Computed values

Compound	Symmetry	Theory	Result
Sc₈P₃Se₄	C2/m, monoclinic	r2SCAN	free-carrier plasma energy without interband screening 2.83 eV; minimum Drude plasma frequency over polarization directions 2.61 eV; ħω of the lowest plasmon 18.08 eV; solar absorptance at zero transmittance 54 %; VLT (10 nm film) 54 %; hyperbolic window width 0.00 eV
AlCu₄Y	Cmmm, orthorhombic	r2SCAN	free-carrier plasma energy without interband screening 6.04 eV; minimum Drude plasma frequency over polarization directions 5.32 eV; ħω of the lowest plasmon 13.35 eV; plasmonic quality factor −ε1/ε2 at 633 nm 1.5; solar absorptance at zero transmittance 29 %; VLT (10 nm film) 47 %
SnNi₂Ce₂	Immm, orthorhombic	r2SCAN	free-carrier plasma energy without interband screening 2.52 eV; minimum Drude plasma frequency over polarization directions 2.41 eV; ħω of the lowest plasmon 13.15 eV; solar absorptance at zero transmittance 44 %; VLT (10 nm film) 23 %; hyperbolic window width 0.00 eV
AlMoHf	Imma, orthorhombic	r2SCAN	free-carrier plasma energy without interband screening 4.32 eV; minimum Drude plasma frequency over polarization directions 4.07 eV; ħω of the lowest plasmon 18.47 eV; plasmonic quality factor −ε1/ε2 at 633 nm 0.15; solar absorptance at zero transmittance 38 %; VLT (10 nm film) 20 %
TaNbW	Cmcm	r2SCAN	free-carrier plasma energy without interband screening 6.97 eV; minimum Drude plasma frequency over polarization directions 5.57 eV; ħω of the lowest plasmon 23.06 eV; plasmonic quality factor −ε1/ε2 at 633 nm 0.01; solar absorptance at zero transmittance 35 %; VLT (10 nm film) 21 %
In₂Pd₂Sc	R3̄m, rhombohedral	r2SCAN	free-carrier plasma energy without interband screening 4.40 eV; minimum Drude plasma frequency over polarization directions 3.77 eV; ħω of the lowest plasmon 11.58 eV; plasmonic quality factor −ε1/ε2 at 633 nm 0.17; solar absorptance at zero transmittance 42 %; VLT (10 nm film) 29 %
SnGa₄	C2/m, monoclinic	r2SCAN	free-carrier plasma energy without interband screening 6.85 eV; minimum Drude plasma frequency over polarization directions 5.92 eV; ħω of the lowest plasmon 13.63 eV; plasmonic quality factor −ε1/ε2 at 633 nm 1.1; solar absorptance at zero transmittance 21 %; VLT (10 nm film) 13 %
RuCoTiSi	F4̄3m, cubic	r2SCAN	free-carrier plasma energy without interband screening 3.01 eV; ħω of the lowest plasmon 19.66 eV; solar absorptance at zero transmittance 53 %; VLT (10 nm film) 25 %; average interband ε₂ between 800 and 2500 nm 13
Ga₃Pt₄Ca₂Si	P4̄m2, tetragonal	r2SCAN	free-carrier plasma energy without interband screening 4.01 eV; minimum Drude plasma frequency over polarization directions 2.88 eV; ħω of the lowest plasmon 13.76 eV; plasmonic quality factor −ε1/ε2 at 633 nm 0.70; solar absorptance at zero transmittance 33 %; VLT (10 nm film) 30 %
Au₄HfCa	P4/mmm, tetragonal	r2SCAN	free-carrier plasma energy without interband screening 3.95 eV; minimum Drude plasma frequency over polarization directions 3.07 eV; ħω of the lowest plasmon 10.52 eV; plasmonic quality factor −ε1/ε2 at 633 nm 0.12; solar absorptance at zero transmittance 48 %; VLT (10 nm film) 37 %
SrRu2C2	Fddd	r2SCAN	free-carrier plasma energy without interband screening 2.63 eV; minimum Drude plasma frequency over polarization directions 2.00 eV; ħω of the lowest plasmon 14.21 eV; solar absorptance at zero transmittance 52 %; VLT (10 nm film) 24 %; hyperbolic window width 0.00 eV
CuMgAs₂	Fmmm, orthorhombic	r2SCAN	free-carrier plasma energy without interband screening 4.34 eV; minimum Drude plasma frequency over polarization directions 2.46 eV; ħω of the lowest plasmon 16.62 eV; plasmonic quality factor −ε1/ε2 at 633 nm 0.44; solar absorptance at zero transmittance 45 %; VLT (10 nm film) 53 %
Al₁₅Ga₃Cu₂La₅	I4mm, tetragonal	r2SCAN	free-carrier plasma energy without interband screening 2.53 eV; minimum Drude plasma frequency over polarization directions 2.26 eV; ħω of the lowest plasmon 13.63 eV; plasmonic quality factor −ε1/ε2 at 633 nm 0.22; solar absorptance at zero transmittance 37 %; VLT (10 nm film) 19 %
In₅Pd₃Ca	Cmcm, orthorhombic	r2SCAN	free-carrier plasma energy without interband screening 3.95 eV; minimum Drude plasma frequency over polarization directions 2.88 eV; ħω of the lowest plasmon 10.88 eV; plasmonic quality factor −ε1/ε2 at 633 nm 0.56; solar absorptance at zero transmittance 33 %; VLT (10 nm film) 31 %
MgSc₂C	P6₃/mmc, hexagonal	r2SCAN	free-carrier plasma energy without interband screening 1.91 eV; minimum Drude plasma frequency over polarization directions 1.23 eV; ħω of the lowest plasmon 7.24 eV; plasmonic quality factor −ε1/ε2 at 633 nm 0.00; solar absorptance at zero transmittance 46 %; VLT (10 nm film) 39 %
Al₉GaZn₂	P4/mmm, tetragonal	r2SCAN	free-carrier plasma energy without interband screening 11.05 eV; minimum Drude plasma frequency over polarization directions 10.80 eV; ħω of the lowest plasmon 15.48 eV; plasmonic quality factor −ε1/ε2 at 633 nm 1.2; solar absorptance at zero transmittance 10 %; VLT (10 nm film) 7 %
LaYPt4Sn2	P-6m2	r2SCAN	free-carrier plasma energy without interband screening 4.82 eV; minimum Drude plasma frequency over polarization directions 3.21 eV; ħω of the lowest plasmon 12.81 eV; plasmonic quality factor −ε1/ε2 at 633 nm 0.17; solar absorptance at zero transmittance 43 %; VLT (10 nm film) 45 %
Ba2PtSbN	P4/mmm	r2SCAN+rVV10	free-carrier plasma energy without interband screening 4.31 eV; minimum Drude plasma frequency over polarization directions 0.80 eV; ħω of the lowest plasmon 10.37 eV; onset of interband transitions 0.84 eV; solar absorptance at zero transmittance 55 %
In₅PdIr₄	P4/mmm, tetragonal	r2SCAN	free-carrier plasma energy without interband screening 5.74 eV; minimum Drude plasma frequency over polarization directions 5.38 eV; ħω of the lowest plasmon 14.67 eV; solar absorptance at zero transmittance 43 %; VLT (10 nm film) 34 %; hyperbolic window width 0.00 eV
ScRhPtGa	I-4m2	r2SCAN	free-carrier plasma energy without interband screening 5.32 eV; minimum Drude plasma frequency over polarization directions 2.62 eV; ħω of the lowest plasmon 14.04 eV; solar absorptance at zero transmittance 43 %; VLT (10 nm film) 24 %; hyperbolic window width 0.00 eV
SnInSr₄N₂	Amm2, orthorhombic	r2SCAN+rVV10	free-carrier plasma energy without interband screening 2.87 eV; minimum Drude plasma frequency over polarization directions 0.36 eV; ħω of the lowest plasmon 7.47 eV; solar absorptance at zero transmittance 54 %; VLT (10 nm film) 41 %; hyperbolic window width 1.56 eV
Ru2ZrGa	Fm-3m	r2SCAN	free-carrier plasma energy without interband screening 4.69 eV; ħω of the lowest plasmon 15.78 eV; solar absorptance at zero transmittance 48 %; VLT (10 nm film) 20 %; average interband ε₂ between 800 and 2500 nm 15
ZnYCa₂	P4mm, tetragonal	r2SCAN	free-carrier plasma energy without interband screening 2.32 eV; ħω of the lowest plasmon 10.71 eV; plasmonic quality factor −ε1/ε2 at 633 nm 0.96; solar absorptance at zero transmittance 38 %; VLT (10 nm film) 45 %; hyperbolic window width 0.00 eV